compound  symmetry  case  functional  remark  result  lab value
Zn2Sr  #139  -  DFT (r2SCAN)  -  mass density 4.91 g/cm3; energy relative to competing phases 20 meV atom⁻¹; energy of cohesion 1.81 eV per atom; N(E_F) 0.40 per eV per atom  -
Tl2BaMo2O8  R-3m  -  hybrid DFT (HSE06)  -  theoretical electronic band gap 4.66 eV  -
Au2CaBaGe2  #164  -  DFT (r2SCAN)  -  mass density 7.95 g/cm3; energy relative to competing phases 39 meV atom⁻¹; energy of cohesion 3.85 eV per atom; N(E_F) 0.41 per eV per atom  -
Ga3PtNi2  #65  -  DFT (r2SCAN)  -  average volume per atom 15.1 Å3/atom  -
Fe5K2S6  #22  -  DFT (r2SCAN)  -  maximum magnetic moment on an individual atom 3.09 μB; saturation magnetization 0.00 T; energy of the lowest non-ferromagnetic order relative to the ferromagnetic state -204 meV per magnetic atom  -
HfSiC2  #115  biaxially strained by +1% in the (001) plane  hybrid DFT (HSE06)  -  theoretical electronic band gap 0.65 eV  -
Ba2B3S6Br  #2  -  DD-RSH-CAM with spin-orbit coupling  -  offset of the lowest direct gap above the band gap calculated with DD-RSH-CAM 0.05 eV  -
RbBr3  #166  -  r2SCAN, of the electrons alone, at long wavelengths  -  real part of the refractive index 1.885; birefringence δ 0.727  -
antifluorite Li2Se  -  +2% uniaxial deformation along [111], cell otherwise fixed  DFT (PBE)  -  E_strain 1.378 meV atom⁻¹; uniaxial stress (tension positive) 1.349 GPa  -
cubic CdTe  -  -  GLLB-SC  -  theoretical electronic band gap 1.43 eV  band gap = 1.5 eV (sphalerite, at Γ)
K2Se  #225  lattice parameters set to K2Te values  PW91  -  theoretical minimum direct band gap 1.874 eV  -
FeMn2B2  #127  -  DFT (r2SCAN)  -  mass density 6.97 g/cm3; energy relative to competing phases 37 meV atom⁻¹; energy of cohesion 5.04 eV per atom; N(E_F) 0.52 per eV per atom  -
fresnoite (TiBa2Si2O8)  -  -  r2SCAN, of the electrons alone  -  real part of the refractive index 1.778; birefringence δ 0.030  refractive index = 1.775 (fresnoite), size of the birefringence = 0.01 (fresnoite, single crystal, at 589 nm, synthetic)
IrCu  P-6m2  (11-20) surface, 4.0 Å film  DFT (LDA)  -  electronic density of states near the Fermi level (within about 0.2 eV) 1.149 states/eV per atom  -
VTiC2  #166  -  DFT (PBE)  -  theoretical electronic band gap 0.00 eV  -
CuI  P63/mmc  -  DFT (r2SCAN)  -  hole effective mass in the heaviest direction 3.50 m_e; splitting between the top two valence bands at the VBM 0.00 eV; smallest splitting between the lowest and next conduction bands near the conduction band minimum 1.03 eV; smallest separation ΔE_min to the next band for near-edge hole states 0.00 eV; r2SCAN-calculated average conduction-band effective mass parallel to the layers 0.40 m_e  CuI (F-43m): hole mass = 1.4 m_e (from emission band temperature shift, exciton-electron collision emission)
GeI3F  #160  -  r2SCAN+rVV10  -  mass density 4.15 g/cm3; energy relative to competing phases 29 meV atom⁻¹; energy of cohesion 2.70 eV per atom  -
scheelite-type ReKO4  -  gap: HSE06, wavelength: 589, thickness: 500  an independent-particle absorption spectrum (r2SCAN, shifted to HSE06's gap)  -  theoretical optical absorption edge minus bandgap 0.16 eV; index of refraction at 589 nm 1.87; optical birefringence at 589 nm 0.004  refractive index = 1.643 (tetragonal, at 589 nm)
Si2PF11  #156  -  r2SCAN+rVV10  -  theoretical minimum direct band gap 6.70 eV  -
perite BiPbO2Cl  -  -  r2SCAN+rVV10  -  mass density 8.34 g/cm3; energy relative to competing phases -73 meV atom⁻¹; energy of cohesion 4.03 eV per atom  density = 8.16 g/cm³ (perite)
CuRbO  #167  -  DFT (PBE)  -  formation enthalpy -0.84 eV per atom  -
Cd4Te3Se  P-43m  -  bond-order (force field)  -  enthalpy of mixing ΔH_mix from the F-43m end members CdTe and CdSe 9.449 meV atom⁻¹  -
Al2PAs  P3m1  +0.5% uniaxial strain along [11-20]  DFT (r2SCAN)  without LO-TO splitting  ω_max(Γ) 468 cm-1  -
pyrostilpnite Ag3SbS3  -  -  DFT (r2SCAN)  -  ε_elec from r2SCAN 8.30  -